Calculated properties

[r²SCAN] Sr2NiZn3 [Pmm2]: G = 17.0 GPa, E = 45.1 GPa, transverse contraction ratio = 0.33, calculated density = 5.00 g/cm³, K = 42.3 GPa, universal anisotropy = 0.20
[r²SCAN] MgCoIr [Imma]: average Bader volume of Mg = 5.7 Å^3, average Bader volume of Co = 14.0 Å^3, average Bader volume of Ir = 24.8 Å^3
[HSE06+D3] C3BrN [P2_1/m]: volume = 20.5 Å3/atom
[PBEsol] Cs2MoOBr5 [I4mm], -1.5% biaxial strain in the (001) plane: largest single-site spin moment (m_max) = 0.433 μB, energy difference ΔE with respect to the unstrained lattice = 0.780 meV per atom, mean in-plane stress (negative in compression) = -0.267 GPa